Simulation summary

Q: What does r2SCAN give for Ba2La3Ti3NbO15 (P3c1)?
A: The calculated energy band gap is 3.27 eV.

Task: estimate the r2SCAN+D3(BJ) result for C4H9PO4Se (Pc) (at 4 GPa).
Answer: calculated energy band gap 4.04 eV

Q: What does r2SCAN give for Ba2HfZrP4 (P2/m)?
A: The calculated energy band gap is 0.00 eV.

Q: What does HSE06 give for BeZnSi2P4 (I-4)?
A: The calculated energy band gap is 1.97 eV.

Task: estimate the HSE06 result for C18H13N3 (P-1).
Answer: calculated energy band gap 2.80 eV

Q: What does HSE06 give for RbV(SO4)2 (R-3, No. 148)?
A: The calculated energy band gap is 3.32 eV.

Task: estimate the PBEsol+SOC result for Cs2LiRhF6 (P-3m1, No. 164).
Answer: calculated energy band gap 2.15 eV

Task: estimate the HSE06 result for TlZnAsO4 (P21, No. 4).
Answer: calculated energy band gap 4.61 eV

Q: What does HSE06, corrected for spin-orbit coupling give for marcasite-type osmium diphosphide?
A: The calculated energy band gap is 1.38 eV.
Measurements on OsP2 (Pnnm) find an optical gap of 1.2 eV (ceramic, 298 K, approximate, sintered sample, diffuse reflectance).

Q: What does PBEsol give for Mg2ZnHgSSe3 (Pm, No. 6) (1 GPa)?
A: The calculated energy band gap is 0.88 eV.

Task: estimate the r2SCAN result for CoCuSn4 (P4/mmm, No. 123).
Answer: calculated energy band gap 0.00 eV

Q: What does HSEsol give for CaIrPb2 (Cmcm) (-1% biaxial strain in the (001) plane)?
A: The calculated energy band gap is 0.00 eV.

Task: estimate the r2SCAN result for Na4CuPd3O8 (C2/m, No. 12).
Answer: calculated energy band gap 1.10 eV

Q: What does r2SCAN+U give for Li2MnNpO6 (P1, No. 1)?
A: The calculated energy band gap is 0.97 eV.

Q: What does HSE06 give for Rb2InWF6 (Fm-3m, No. 225)?
A: The calculated energy band gap is 3.14 eV.

Task: estimate the rev-vdW-DF2 result for HfRuRhGa (F-43m, No. 216) ((001) plane strained biaxially by +3%).
Answer: calculated energy band gap 0.00 eV

Q: What does PBEsol give for tin monocarbide (P63mc, No. 186) (+1.6% [11-20] uniaxial strain, lateral dimensions fixed)?
A: The calculated energy band gap is 0.77 eV.

Q: What does DD-RSH-CAM with spin-orbit coupling give for ordered BeTe0.5Se0.5 (Pna21, No. 33)?
A: The calculated energy band gap is 3.50 eV.

Task: estimate the HSE06 result for BaCr2O4 (Pmmn, No. 59).
Answer: calculated energy band gap 3.75 eV

Task: estimate the r2SCAN0 result for BeTe (F-43m).
Answer: calculated energy band gap 3.58 eV
Experiment gives it a band gap of 2.8 eV (indirect).

Task: estimate the HSE06 result for BaNdAgTe2Se (Cmcm, No. 63) (remark: 4f levels left out).
Answer: calculated energy band gap 1.43 eV

Task: estimate the r2SCAN+U result for Fr2LiPuBr6 (Fm-3m, No. 225).
Answer: calculated energy band gap 1.99 eV

Q: What does LDA give for Ga4Al2PSb5 (P3m1)?
A: The calculated energy band gap is 0.00 eV.

Task: estimate the HSE06 result for AlSb (F-43m) (-1% biaxial strain in the (111) plane).
Answer: calculated energy band gap 1.70 eV
Experiment gives unstrained AlSb (sphalerite, F-43m) a band gap of 1.58 eV (300 K, indirect).